r²SCAN run on Pd2ZnIn2 (P-3m1, No. 164) finished: closest Pd–Zn contact distance = 2.65 Å, closest Pd–In contact distance = 2.77 Å
r²SCAN run on Cu2P (Fm-3m) finished: closest Cu–P contact distance = 2.36 Å
r²SCAN run on CeNi2P2 (I4/mmm, No. 139) finished: closest Ni–P contact distance = 2.27 Å, closest Ce–P contact distance = 3.04 Å
r²SCAN run on NbSnSb (Fmmm, No. 69) finished: NN Nb–Nb separation = 2.86 Å, NN Sn–Sn separation = 2.91 Å, closest Nb–Sb contact distance = 2.93 Å
r²SCAN run on TlZnP3O9 (Pbcm, No. 57) finished: closest P–O contact distance = 1.49 Å, closest Zn–O contact distance = 2.03 Å, closest Tl–O contact distance = 2.78 Å
r2SCAN+rVV10 run on C14H19NO2 (P21, No. 4) finished: closest C–H contact distance = 1.09 Å, closest C–O contact distance = 1.23 Å, NN C–C separation = 1.35 Å, closest C–N contact distance = 1.35 Å
r²SCAN run on MgNiPd6 (P4/mmm, No. 123) finished: closest Ni–Pd contact distance = 2.70 Å, NN Pd–Pd separation = 2.70 Å, closest Mg–Pd contact distance = 2.74 Å
r²SCAN run on Sc5ZnSn3 (P63/mcm) finished: closest Sc–Zn contact distance = 2.77 Å, closest Sc–Sn contact distance = 2.93 Å, NN Sc–Sc separation = 3.07 Å